DFT (PBEsol) run on wurtzite boron phosphide (space group P6_3mc), (11-20) biaxial strain, ε = +2.25% finished: lowest zone-center optical phonon frequency (negative if imaginary) = 213.6 cm^-1
DFT (r2SCAN) run on Zn2SnSe4 (space group I-4), at 3 GPa finished: lowest zone-center optical phonon frequency (negative if imaginary) = 70.55 cm^-1, mean electronic dielectric constant ε∞ = 7.416, static refractive index n(0) averaged over directions = 2.723
PET-OMat-S (machine-learned potential) run on GaAu3Ca2 (space group Pmm2) finished: lowest zone-center optical phonon frequency (negative if imaginary) = 41.90 cm^-1
DFT (PBEsol) run on hexagonal tungsten disilicide, (10-10) biaxial strain, ε = +2% finished: lowest zone-center optical phonon frequency (negative if imaginary) = 143.1 cm^-1
DFT (PBEsol) run on Y2Rh (space group R-3m), on the lattice of La2Rh finished: lowest zone-center optical phonon frequency (negative if imaginary) = 122.6 cm^-1
DFT (LDA) run on GaCdSc2 (space group Fm-3m), at the lattice parameters of Sc2ZnGa finished: lowest zone-center optical phonon frequency (negative if imaginary) = 151.3 cm^-1
hybrid DFT (HSE06) run on CuAu I, [100] axis strained uniaxially by -1% finished: lowest zone-center optical phonon frequency (negative if imaginary) = 126.7 cm^-1
DFT (PBEsol) run on Pb3BaS4 (space group Cmmm) finished: lowest zone-center optical phonon frequency (negative if imaginary) = -43.25 cm^-1
DFT (r2SCAN) run on LaNi2As2 (space group I4/mmm), +1.5% biaxial strain in the (001) plane finished: lowest zone-center optical phonon frequency (negative if imaginary) = -38.13 cm^-1
DFT (r2SCAN) run on Li2ScBiTe4 (space group P2/m), on the lattice of Li2YBiTe4 finished: lowest zone-center optical phonon frequency (negative if imaginary) = 33.16 cm^-1
hybrid DFT (HSE06) run on Rb2TlI3 (space group Immm), -0.75% biaxial strain in the (001) plane finished: lowest zone-center optical phonon frequency (negative if imaginary) = 23.18 cm^-1
DFT (r2SCAN) run on MoHg3N4 (space group Pmn2_1) finished: lowest zone-center optical phonon frequency (negative if imaginary) = 14.35 cm^-1
PET-OMAD-S+D3(BJ) (machine-learned potential) run on AlCuI4 (space group I-4) finished: lowest zone-center optical phonon frequency (negative if imaginary) = 48.98 cm^-1
PET-OMat-S (machine-learned potential) run on BiAuS2 (space group R-3m), (0001) biaxial strain, ε = +1.5% finished: lowest zone-center optical phonon frequency (negative if imaginary) = 38.88 cm^-1
hybrid DFT (HSE06) run on Ca2NbN3 (space group C2/c) finished: lowest zone-center optical phonon frequency (negative if imaginary) = -41.44 cm^-1
DFT (PBEsol) run on Lu3NbO7 (space group Cmcm), on the lattice of La3NbO7 finished: lowest zone-center optical phonon frequency (negative if imaginary) = -127.6 cm^-1, mean electronic dielectric constant ε∞ = 5.047, static refractive index n(0) averaged over directions = 2.247
DFT (r2SCAN) run on AlHfC2 (space group P4/mmm), [001] axis strained uniaxially by -2.4% finished: lowest zone-center optical phonon frequency (negative if imaginary) = 196.4 cm^-1
DFT (PBEsol) run on NaKSe6At2 (space group R3) finished: lowest zone-center optical phonon frequency (negative if imaginary) = 11.74 cm^-1
r2SCAN+D3(BJ) run on CS2 (space group P42/mnm), at 4.5 GPa finished: lowest zone-center optical phonon frequency (negative if imaginary) = 94.36 cm^-1
PET-OMAD-S+D3(BJ) (machine-learned potential) run on GaBrCl2 (space group P1), at the lattice parameters of InBrCl2 finished: lowest zone-center optical phonon frequency (negative if imaginary) = 61.03 cm^-1
DFT (r2SCAN) run on GaInMn6C2 (space group Fm-3m), [001] axis strained uniaxially by +1% finished: lowest zone-center optical phonon frequency (negative if imaginary) = 102.8 cm^-1
r2SCAN+D3(BJ) run on SnHf2SSe5 (space group Cm) finished: lowest zone-center optical phonon frequency (negative if imaginary) = 46.26 cm^-1
DFT (r2SCAN) run on CdPb6Te7 (space group I4/mmm) finished: lowest zone-center optical phonon frequency (negative if imaginary) = -51.37 cm^-1
DFT (PBEsol) run on Ba3SrZn2Bi2Sb2 (space group Pm) finished: lowest zone-center optical phonon frequency (negative if imaginary) = 32.57 cm^-1